1. orthorhombic La2InBi5 (Cmmm, no. 65): r²SCAN+rVV10 energy above hull 43 meV/atom, cohesive energy 3.61 eV/atom, states at Fermi level 0.53 per eV per atom, unenhanced Sommerfeld coefficient 10.00 mJ/(mol K²), density 9.88 g/cm³, formation energy with spin-orbit coupling -0.635 eV/atom
2. tetragonal Ag3Cu4F12 (I4/mmm, no. 139): r2SCAN meta-GGA energy above hull 20 meV/atom, cohesive energy 3.44 eV/atom, states at Fermi level 0.16 per eV per atom, unenhanced Sommerfeld coefficient 7.2 mJ/(mol K²), density 5.72 g/cm³
3. orthorhombic Sr2CoPdAs4 (Amm2, no. 38): r2SCAN meta-GGA energy above hull 58 meV/atom, cohesive energy 3.76 eV/atom, states at Fermi level 0.33 per eV per atom, unenhanced Sommerfeld coefficient 6.24 mJ/(mol K²), density 6.29 g/cm³
4. monoclinic Sc2PtSn2 (C2/m, no. 12): r2SCAN meta-GGA energy above hull 88 meV/atom, cohesive energy 4.91 eV/atom, states at Fermi level 0.67 per eV per atom, unenhanced Sommerfeld coefficient 7.90 mJ/(mol K²), density 8.02 g/cm³, formation energy with spin-orbit coupling -0.849 eV/atom
5. tetragonal Mn2TiAl (P4/mmm, no. 123): r2SCAN meta-GGA energy above hull 17 meV/atom, cohesive energy 3.97 eV/atom, states at Fermi level 0.39 per eV per atom, unenhanced Sommerfeld coefficient 3.68 mJ/(mol K²), density 5.20 g/cm³
6. monoclinic CsRb2CeI8 (P2/m, no. 10): r²SCAN+rVV10 energy above hull 34 meV/atom, cohesive energy 2.97 eV/atom, states at Fermi level 0.35 per eV per atom, unenhanced Sommerfeld coefficient 10.0 mJ/(mol K²), density 4.60 g/cm³, formation energy with spin-orbit coupling -1.431 eV/atom
7. tetragonal LaYAg2 (P4/mmm, no. 123): r2SCAN meta-GGA energy above hull 6 meV/atom, cohesive energy 3.74 eV/atom, states at Fermi level 0.69 per eV per atom, unenhanced Sommerfeld coefficient 6.52 mJ/(mol K²), density 7.18 g/cm³
8. tetragonal YNi2Si2 (P4/nmm, no. 129): r2SCAN meta-GGA energy above hull 0.0 meV/atom, cohesive energy 5.42 eV/atom, states at Fermi level 0.50 per eV per atom, unenhanced Sommerfeld coefficient 5.90 mJ/(mol K²), density 5.95 g/cm³
9. tetragonal MgTiIr4Zn2 (P4/mmm, no. 123): r2SCAN meta-GGA energy above hull 31 meV/atom, cohesive energy 5.28 eV/atom, states at Fermi level 0.34 per eV per atom, unenhanced Sommerfeld coefficient 6.40 mJ/(mol K²), density 14.36 g/cm³, formation energy with spin-orbit coupling -0.526 eV/atom
10. HfNi12Zn2Ga (P4/mmm): r2SCAN meta-GGA energy above hull 16 meV/atom, cohesive energy 4.49 eV/atom, states at Fermi level 0.56 per eV per atom, unenhanced Sommerfeld coefficient 21.1 mJ/(mol K²), density 9.83 g/cm³, formation energy with spin-orbit coupling -0.243 eV/atom
11. La3Ir2PtZn3 (P-62m): r2SCAN meta-GGA energy above hull 10 meV/atom, cohesive energy 4.78 eV/atom, states at Fermi level 0.52 per eV per atom, unenhanced Sommerfeld coefficient 11.16 mJ/(mol K²), density 10.44 g/cm³, formation energy with spin-orbit coupling -0.743 eV/atom
12. trigonal BaMgAu2Zn2 (P-3m1, no. 164): r2SCAN meta-GGA energy above hull 0.0 meV/atom, cohesive energy 2.81 eV/atom, states at Fermi level 0.46 per eV per atom, unenhanced Sommerfeld coefficient 6.48 mJ/(mol K²), density 8.43 g/cm³, formation energy with spin-orbit coupling -0.565 eV/atom
13. orthorhombic BaMg5Pt2 (Immm, no. 71): r2SCAN meta-GGA energy above hull 8 meV/atom, cohesive energy 3.35 eV/atom, states at Fermi level 0.56 per eV per atom, unenhanced Sommerfeld coefficient 10.48 mJ/(mol K²), density 5.72 g/cm³, formation energy with spin-orbit coupling -0.593 eV/atom
14. tetragonal Y5Pd2As (I4/mcm, no. 140): r2SCAN meta-GGA energy above hull 76 meV/atom, cohesive energy 4.81 eV/atom, states at Fermi level 0.53 per eV per atom, unenhanced Sommerfeld coefficient 9.92 mJ/(mol K²), density 6.19 g/cm³
15. orthorhombic MgRh3B (Imm2, no. 44): r2SCAN meta-GGA energy above hull 72 meV/atom, cohesive energy 5.23 eV/atom, states at Fermi level 0.76 per eV per atom, unenhanced Sommerfeld coefficient 9.00 mJ/(mol K²), density 8.66 g/cm³
16. Ba2CaAl (Imm2): r2SCAN meta-GGA energy above hull 76 meV/atom, cohesive energy 2.51 eV/atom, states at Fermi level 0.60 per eV per atom, unenhanced Sommerfeld coefficient 5.64 mJ/(mol K²), density 3.19 g/cm³
17. monoclinic ZrTiSe4 (P2/m, no. 10): r²SCAN+rVV10 energy above hull 20 meV/atom, cohesive energy 5.03 eV/atom, states at Fermi level 0.03 per eV per atom, unenhanced Sommerfeld coefficient 0.36 mJ/(mol K²), density 5.28 g/cm³
18. La4Bi2N2S (C2/m): r²SCAN+rVV10 energy above hull 25 meV/atom, cohesive energy 5.47 eV/atom, states at Fermi level 0.22 per eV per atom, unenhanced Sommerfeld coefficient 4.59 mJ/(mol K²), density 6.89 g/cm³, formation energy with spin-orbit coupling -1.627 eV/atom
19. orthorhombic Ba3Zn9Ga2 (Immm, no. 71): r2SCAN meta-GGA energy above hull 133 meV/atom, cohesive energy 1.98 eV/atom, states at Fermi level 0.61 per eV per atom, unenhanced Sommerfeld coefficient 20.3 mJ/(mol K²), density 5.73 g/cm³
20. D022 Pd3In: r2SCAN meta-GGA energy above hull 6 meV/atom, cohesive energy 4.17 eV/atom, states at Fermi level 0.34 per eV per atom, unenhanced Sommerfeld coefficient 3.20 mJ/(mol K²), density 11.27 g/cm³
21. Ca2IrP2 (C2/m): r2SCAN meta-GGA energy above hull 88 meV/atom, cohesive energy 4.72 eV/atom, states at Fermi level 0.34 per eV per atom, unenhanced Sommerfeld coefficient 4.00 mJ/(mol K²), density 5.34 g/cm³, formation energy with spin-orbit coupling -1.100 eV/atom
22. orthorhombic BaSrAuGe3 (Fmmm, no. 69): r2SCAN meta-GGA energy above hull 14 meV/atom, cohesive energy 3.86 eV/atom, states at Fermi level 0.17 per eV per atom, unenhanced Sommerfeld coefficient 2.46 mJ/(mol K²), density 6.68 g/cm³, formation energy with spin-orbit coupling -0.719 eV/atom
23. Sr2Pt4AgSi3 (P-4m2): r2SCAN meta-GGA energy above hull 87 meV/atom, cohesive energy 5.15 eV/atom, states at Fermi level 0.47 per eV per atom, unenhanced Sommerfeld coefficient 11.0 mJ/(mol K²), density 9.97 g/cm³, formation energy with spin-orbit coupling -0.809 eV/atom
24. YbPd2SiP (I4mm): r2SCAN meta-GGA energy above hull 9 meV/atom, cohesive energy 4.63 eV/atom, states at Fermi level 0.63 per eV per atom, unenhanced Sommerfeld coefficient 7.45 mJ/(mol K²), density 8.90 g/cm³, formation energy with spin-orbit coupling -0.982 eV/atom
25. trigonal Ti10Ga6N (P-31m, no. 162): r2SCAN meta-GGA energy above hull 4 meV/atom, cohesive energy 4.74 eV/atom, states at Fermi level 0.59 per eV per atom, unenhanced Sommerfeld coefficient 23.6 mJ/(mol K²), density 5.79 g/cm³
26. monoclinic La2Pt6P (C2/m, no. 12): r2SCAN meta-GGA energy above hull 113 meV/atom, cohesive energy 6.04 eV/atom, states at Fermi level 0.32 per eV per atom, unenhanced Sommerfeld coefficient 6.75 mJ/(mol K²), density 14.62 g/cm³, formation energy with spin-orbit coupling -0.964 eV/atom
27. TiTaIr2 (P4/mmm): r2SCAN meta-GGA energy above hull 7 meV/atom, cohesive energy 7.53 eV/atom, states at Fermi level 0.49 per eV per atom, unenhanced Sommerfeld coefficient 4.60 mJ/(mol K²), density 16.62 g/cm³, formation energy with spin-orbit coupling -0.804 eV/atom
28. orthorhombic La5Pd2Al3 (Cmcm, no. 63): r2SCAN meta-GGA energy above hull 29 meV/atom, cohesive energy 4.45 eV/atom, states at Fermi level 0.76 per eV per atom, unenhanced Sommerfeld coefficient 17.8 mJ/(mol K²), density 6.03 g/cm³
29. orthorhombic Ti4BC2 (Cmcm, no. 63): r2SCAN meta-GGA energy above hull 86 meV/atom, cohesive energy 6.55 eV/atom, states at Fermi level 0.53 per eV per atom, unenhanced Sommerfeld coefficient 8.75 mJ/(mol K²), density 4.64 g/cm³
30. rhombohedral Pa2TeS (R-3m, no. 166): r2SCAN meta-GGA energy above hull 38 meV/atom, cohesive energy 5.75 eV/atom, states at Fermi level 1.23 per eV per atom, unenhanced Sommerfeld coefficient 11.56 mJ/(mol K²), density 10.41 g/cm³, formation energy with spin-orbit coupling -1.275 eV/atom
31. cubic V6InGa (Pm-3, no. 200): r2SCAN meta-GGA energy above hull 65 meV/atom, cohesive energy 4.26 eV/atom, states at Fermi level 0.66 per eV per atom, unenhanced Sommerfeld coefficient 12.40 mJ/(mol K²), density 6.79 g/cm³
32. Nb2PtAl (P4/mmm): r2SCAN meta-GGA energy above hull 80 meV/atom, cohesive energy 6.11 eV/atom, states at Fermi level 0.67 per eV per atom, unenhanced Sommerfeld coefficient 6.32 mJ/(mol K²), density 10.38 g/cm³, formation energy with spin-orbit coupling -0.579 eV/atom